Simulation summary

At the r2SCAN-L level, HfNiP (P-6m2, no. 187) (+2.4% (0001) biaxial strain) shows a DOS within ~0.2 eV of E_F of 0.562 states/eV per atom, an average Fermi velocity of 4.079 10⁵ m/s, an E_strain of 17.83 meV atom⁻¹ and a ⟨σ_∥⟩ (tension positive) of 8.452 GPa.
According to HSE06, CdHgZn2Se4 (I-4) has a length of lattice vector a of 5.945 angstrom, a cell parameter along the c axis of 11.76 angstrom, a ρ of 6.070 g/cm3 and a mean nearest-neighbour distance of 2.522 angstrom.
At the r2SCAN level, Sr2Au3Sb (Fmmm, no. 69) shows a cell volume per atom of 26.9 Å3/atom.
At the r2SCAN level, In3SeS3(100) (I-43m, no. 217) (In3SeS2 termination above S) shows a tensile surface stress τ averaged over in-plane directions of 0.7 N/m.
According to r2SCAN, Hf2NbIrO8 (Cmm2, no. 35) has a lowest optical phonon frequency at Γ (imaginary shown as negative) of 64.24 cm-1, an average lattice thermal conductivity at 300 K of 8.124 W/m-K and a directionally averaged lattice thermal conductivity at 300 K without isotope scattering of 8.144 W/m-K.
At the r2SCAN+rVV10 level, AlP3N3Cl9 (Pmn21, no. 31) shows an average Bader volume per Al atom of 4.4 Å3, an average Bader volume per P atom of 4.5 Å3, an average Bader volume per N atom of 18.1 Å3 and an average Bader volume per Cl atom of 32.6 Å3.
According to r2SCAN, ordered Mg0.2Zn0.8Zr(101) (P4/mmm, no. 123) (t_film = 13.0 Å) has a mean nearest-neighbour distance of 2.855 angstrom, a film thickness t from the outermost nuclear positions of 12.23 angstrom and a shortest interatomic contact of 2.768 angstrom.
At the r2SCAN level, La at infinite dilution in CrB-type YGe (remark: it replaces Y; with a chemical potential of -1.74 eV for the replaced atom) shows an E_sol relative to the pure solute element of -1.38 eV.